amorphous Te-Se-As (37 at.% Se and 5 at.% As, balance Te) was studied in r2SCAN+rVV10 (remark: a learned potential made the glass), where its mass density equals 5.27 g/cc.
Within r2SCAN, Ac6OsO12 [R-3] is found to have a ρ of 8.66 g/cc, an E_compound − E_competing phases of 9 meV per atom and an energy of cohesion of 6.45 eV/atom.
Hg3Te2F2 [I213] was studied in r2SCAN+rVV10, where its ρ equals 8.40 g/cc, its E_compound − E_competing phases equals 61 meV per atom and its energy of cohesion equals 2.11 eV/atom.
rhombohedral LaBiMgSiO6 [R3] was studied in r2SCAN, where its ρ equals 7.41 g/cc, its E_compound − E_competing phases equals 88 meV per atom and its energy of cohesion equals 5.72 eV/atom.
Within r2SCAN+rVV10, amorphous Al95Si5 oxynitride with 10% N (remark: a learned potential made the glass) is found to have a mass density of 3.110 g/cc, a modulus of elasticity in tension of 160.276 GPa, an average cation coordination number of 4.476, a bond length averaged over all bonds of 1.813 angstrom and a formation energy E_f of -2.988 eV/atom.
amorphous silicon calcium zirconium oxide (Si0.55Ca0.27Zr0.18O1.73) was studied in r2SCAN+rVV10 (remark: a learned potential made the glass), where its mass density equals 3.158 g/cc, its modulus of elasticity in tension equals 80.184 GPa, its average cation coordination number equals 4.973, its bond length averaged over all bonds equals 1.999 angstrom and its formation energy E_f equals -3.222 eV/atom.
Within r2SCAN, tetragonal barium molybdenum silver phosphide BaMoAgP3 [P4/mmm] is found to have a ρ of 5.72 g/cc, an E_compound − E_competing phases of 220 meV per atom, an energy of cohesion of 3.97 eV/atom and a D(EF) of 0.45 per eV per atom.
Within r2SCAN+U, triclinic scandium tantalum molybdenum oxide Sc3TaMo4O20 [P-1] is found to have a ρ of 3.81 g/cc and an E_compound − E_competing phases of 153 meV per atom.
Within r2SCAN+rVV10, amorphous Ge20Si16Sb7Se57 (remark: a learned potential made the glass) is found to have a mass density of 4.198 g/cc, a modulus of elasticity in tension of 20.651 GPa, an average atomic coordination of 2.773, a bond length averaged over all bonds of 2.430 angstrom and a formation energy E_f of -0.248 eV/atom.
amorphous Si2Te5S3 was studied in r2SCAN+rVV10 (remark: a learned potential made the glass), where its mass density equals 3.98 g/cc.
Within r2SCAN, cubic HfTaV4 intermetallic [F-43m] is found to have a ρ of 10 g/cc.
amorphous zinc indium hafnium gallium oxide (Zn0.46In0.26Hf0.15Ga0.13O1.345) was studied in r2SCAN+rVV10 (remark: a learned potential made the glass), where its mass density equals 6.75 g/cc.
As2TeSe2 [C2/m] was studied in r2SCAN+rVV10, where its ρ equals 5.53 g/cc, its E_compound − E_competing phases equals 1 meV per atom and its energy of cohesion equals 2.89 eV/atom.
Within PBEsol, Fe2GeSi [P4/mmm] is found to have a ρ of 8.07 g/cc, an E_compound − E_competing phases of 80 meV per atom and a D(EF) of 0.16 per eV per atom.
monoclinic Li6Cd3In intermetallic [P21/m] was studied in r2SCAN, where its ρ equals 4.54 g/cc, its E_compound − E_competing phases equals 18 meV per atom, its energy of cohesion equals 1.76 eV/atom and its D(EF) equals 0.29 per eV per atom.
tetragonal ErCr4Al8 intermetallic [I4/mmm] was studied in PBEsol, where its ρ equals 4.98 g/cc, its E_compound − E_competing phases equals 16 meV per atom and its D(EF) equals 0.65 per eV per atom.
Within r2SCAN+rVV10, cubic Pb4OSe3 [Pm-3m] is found to have a ρ of 8.42 g/cc, an E_compound − E_competing phases of 270 meV per atom, an energy of cohesion of 3.47 eV/atom and a D(EF) of 0.05 per eV per atom.
cubic strontium scandium silver oxide Sr2ScAgO6 [Fm-3m] was studied in r2SCAN, where its ρ equals 5.451 g/cc, its average nearest-neighbor distance equals 2.148 angstrom, its lattice parameter a equals 8.024 angstrom and its mean distance d_avg of the 6 nearest atoms from the Ag site equals 1.966 angstrom.
Within r2SCAN+rVV10, amorphous Si25.2Zr6.4Al3.4Ca2.6O44.9N17.4 (remark: a learned potential made the glass) is found to have a mass density of 3.21 g/cc.
WCuAl2 [I4/mmm] was studied in r2SCAN, where its ρ equals 8.825 g/cc, its average nearest-neighbor distance equals 2.668 angstrom, its lattice parameter a equals 3.773 angstrom, its c lattice constant equals 7.968 angstrom and its mean distance d_avg of the 12 nearest atoms from the Cu site equals 2.718 angstrom.
cubic titanium molybdenum nitride Ti3MoN4 [Pm-3m] was studied in r2SCAN, where its ρ equals 6.37 g/cc, its E_compound − E_competing phases equals 95 meV per atom, its energy of cohesion equals 6.35 eV/atom and its D(EF) equals 0.56 per eV per atom.
amorphous tantalum bismuth aluminum tungsten oxide (Ta0.67Bi0.21Al0.06W0.06O2.26) was studied in r2SCAN+rVV10 (remark: a learned potential made the glass), where its mass density equals 7.61 g/cc.
MnPt4 [I4/m] was studied in r2SCAN, where its ρ equals 18.35 g/cc, its E_compound − E_competing phases equals 68 meV per atom, its energy of cohesion equals 5.54 eV/atom and its D(EF) equals 1.09 per eV per atom.
tetragonal nickel niobate [P42/mnm] was studied in r2SCAN+U, where its ρ equals 5.55 g/cc and its E_compound − E_competing phases equals 30 meV per atom.